Simulation summary

- Cd4S3Se (Pm): Stillinger-Weber (force field) unit cell volume 204.2 Å³, number of formula units Z 1
- TlAgP2S6 (P-31c): r2SCAN+rVV10 unit cell volume 437.8 Å³, number of formula units Z 2
- AuPtCa2 (Amm2, no. 38): DFT (r2SCAN) unit cell volume 191.0 Å³, number of atoms in the cell 8
- PtNiLa2Si2 (Pc, no. 7): MACE-MPA-0 (machine-learned potential) unit-cell volume (Z = 2) 258.8 Å³